Compound  Symmetry  Functional  Result
NaGaS2  C2/c, no. 15  r2SCAN  density ρ 2.99 g/cm³; energy relative to competing phases -30 meV per atom; cohesion energy 3.59 eV atom⁻¹
LaY2PdAg2  P4/mmm, no. 123  PBEsol  density ρ 7.63 g/cm³; DOS(E_F) 0.86 per eV per atom